Simulation summary

At the r²SCAN level, NiPtIn4 (P4/mmm) shows an incompressibility of 99 GPa.

At the Stillinger-Weber (force field) level, Cd₂Hg₄S₃Se₃ (Cm) (-1.6% (100) biaxial strain) shows an energy difference ΔE with respect to the unstrained lattice of 3.619 meV/atom and a mean in-plane stress (negative in compression) of -1.375 GPa.

At the r²SCAN level, AgZnGaAl₂ (P2₁/m) shows an interband imaginary permittivity ε″ at 0.5 eV of 172, an interband imaginary permittivity ε″ at 0.75 eV of 120, an interband imaginary permittivity ε″ at 1 eV of 79, an interband imaginary permittivity ε″ at 1.25 eV of 55, an interband imaginary permittivity ε″ at 1.5 eV of 41 and an interband imaginary permittivity ε″ at 2 eV of 24.

According to r²SCAN, CaLaPt₅Ge₂ (P4/mmm) has a Ca 3d contribution to N(E_F) in states per eV per Ca atom of 0.28, a La 5d contribution to N(E_F) in states per eV per La atom of 0.16, a La 4f contribution to N(E_F) in states per eV per La atom of 0.029, a Pt 5d contribution to N(E_F) in states per eV per Pt atom of 0.29, a Ge 4s contribution to N(E_F) in states per eV per Ge atom of 0.018 and a Ge 4p contribution to N(E_F) in states per eV per Ge atom of 0.39.

At the r²SCAN+rVV10 and r²SCAN level, CdZnTeSe (R3m) shows a position of the strongest Raman peak of 153 1/cm, a percent area of the most intense Raman band of 34, a Raman efficiency of the strongest peak of 71 ×10⁻⁹ per cm per sr, a total Raman scattering efficiency of 210 ×10⁻⁹ per cm per sr and a directionally averaged high-frequency permittivity of 7.12.

At the r²SCAN level, a (111)-oriented pyrochlore iridate Y₂Ir₂O₇ surface (3 O termination above YIr₃) shows an E_vac − E_F of 3.75 eV.

At the r²SCAN level, SrAc₂H₄S₂ (I4/mmm) shows an electric field gradient V_zz at H of 0.031 ×10²¹ V/m², an asymmetry parameter of the electric field gradient at H of 0.18, an unsigned quadrupole coupling constant (QCC) of H of 0.0022 MHz, a highest H NQR frequency of 0.0017 MHz, an electric field gradient V_zz at S of -0.61 ×10²¹ V/m² and an asymmetry parameter of the electric field gradient at S of 0.00.

According to r²SCAN, HfTaMn2Ir2Al2 (P-4m2) has an incompressibility of 176 GPa.

According to r²SCAN+rVV10, Cs₂Np₂PuTe₆ (C2/m) has a Fermi-level density of states g(E_F) in the presence of SOC of 0.33 per eV per atom.

At the r²SCAN+rVV10 level, PdIn₆Sb₂ (P-62m) shows a D(E_F) of 0.36 per eV per atom.

At the r²SCAN level, ordered W₁.₅Mo₁.₅Al (Pmm2) shows a ΔH_f of -0.17 eV/atom.

According to r²SCAN, Ta₂PtAl (P4mm) has an average QTAIM charge of Ta of 0.21 e, an average QTAIM charge of Pt of -1.72 e and an average QTAIM charge of Al of 1.30 e.

At the r²SCAN level, K4Zn2GeSi (Amm2) shows an electric field gradient V_zz at Zn of -14.4 ×10²¹ V/m², an asymmetry parameter of the electric field gradient at Zn of 0.25, an unsigned quadrupole coupling constant (QCC) of Zn of 42.5 MHz, a highest Zn NQR frequency of 12.6 MHz, an electric field gradient V_zz at Ge of -1.35 ×10²¹ V/m² and an asymmetry parameter of the electric field gradient at Ge of 0.06.

At the HSE level, NaGdSi2N4 (Pca21) (remark: the magnetic order is undecided) shows a net magnetic moment μ of 0.88 Bohr magnetons per atom.

At the r²SCAN level, tetragonal TiSnO₃ shows a conduction-band Fröhlich electron–phonon coupling constant of 3.04, a stabilisation energy of the electron polaron of 167 meV, a dimensionless Fröhlich hole–phonon coupling constant of 1.85, a binding energy of the hole polaron of 100 meV, a polaron mass for holes of 0.82 mₑ and an effective longitudinal optical phonon frequency of 53 meV.

At the r²SCAN level, Sc₂Ti₂BiSb (I4mm) shows a Ti spin moment magnitude (with SOC) of 1.21 μB.